{"formula": "BaGa2Sb2", "sg": "R-3m", "xc": "r2SCAN+rVV10", "colour parameter L*": 73, "colour parameter a*": 1, "CIELAB yellow-blue coordinate b*": -1, "chroma (C*ab)": 1}
{"formula": "Ba3In2As3P", "sg": "Cm", "xc": "r²SCAN", "ρ [g/cm³]": 5.264, "mean nearest-neighbour distance [Å]": 2.832, "lattice parameter a [Å]": 15.00, "cell parameter along the b axis [Å]": 4.452, "unit-cell edge length c [Å]": 10.27, "conventional unit cell angle β [deg]": 124.3}
{"formula": "Na2ZnSiSe2S2", "sg": "C2", "xc": "DSH", "computed E_gap [eV]": 4.55}
{"formula": "ZnC4N6", "sg": "Pnma", "case": "electrons", "xc": "r2SCAN + SOC", "Seebeck coefficient at 900 K and a carrier concentration of 1e+18 cm⁻³ [μV/K]": -778, "Seebeck coefficient at 900 K and a carrier concentration of 1e+19 cm⁻³ [μV/K]": -580, "Seebeck coefficient at 900 K and a carrier concentration of 1e+20 cm⁻³ [μV/K]": -382, "Seebeck coefficient at 900 K and a carrier concentration of 1e+21 cm⁻³ [μV/K]": -189}
{"formula": "Mg2PSe", "sg": "R3m", "xc": "r²SCAN", "bulk modulus B0 [GPa]": 68}
{"formula": "La2Ni3Zn5 intermetallic", "sg": "P-4m2", "xc": "r²SCAN", "ħω_p (intraband, unscreened) [eV]": 4.43, "unscreened plasma energy (minimum over polarisation directions) [eV]": 2.00, "lowest plasmon frequency [eV]": 12.37, "plasmonic FOM (−Re ε/Im ε) at 633 nm": 0.56, "solar absorptance αs (opaque) [%]": 33, "fraction of daylight transmitted by a 10-nm-thick film [%]": 26}
{"formula": "TaMo6Cr intermetallic", "sg": "C2/m", "case": "C2/m site ordering", "xc": "r²SCAN", "ρ [g/cm³]": 10.89, "mean nearest-neighbour distance [Å]": 2.670, "lattice parameter a [Å]": 10.85, "cell parameter along the b axis [Å]": 8.873, "unit-cell edge length c [Å]": 7.683, "conventional unit cell angle β [deg]": 90.08}
{"formula": "Fe14AlSi", "sg": "P4/mmm", "xc": "r²SCAN", "ΔHf [eV/atom]": -0.11}
{"formula": "barium platinum tin silicide Ba2Pt6SnSi", "sg": "C2/m", "xc": "r²SCAN", "shear modulus [GPa]": 36.2, "tensile modulus [GPa]": 97.5, "ν": 0.35, "ρ [g/cm³]": 11.7, "modulus of hydrostatic compression [GPa]": 106, "universal anisotropy": 0.42}
{"formula": "Li2AgAsI6", "sg": "R3", "xc": "r2SCAN+rVV10", "mean Bader atomic volume of lithium [Å^3]": 4.1, "mean Bader atomic volume of silver [Å^3]": 20.7, "mean Bader atomic volume of arsenic [Å^3]": 18.6, "mean Bader atomic volume of iodine [Å^3]": 44.2}
{"formula": "Ca5Pd2Au intermetallic", "sg": "I4/mcm", "case": "(110) face, a half-occupied layer of Ca4Pd2 termination above Pd", "xc": "r²SCAN", "mean of the two principal surface stresses (tension positive) [N/m]": 0.5}
{"formula": "Mg2RhAu4 intermetallic", "sg": "I4/mmm", "xc": "r²SCAN", "shear modulus [GPa]": 50.7, "tensile modulus [GPa]": 133, "ν": 0.32, "ρ [g/cm³]": 12.4, "modulus of hydrostatic compression [GPa]": 120, "universal anisotropy": 0.58}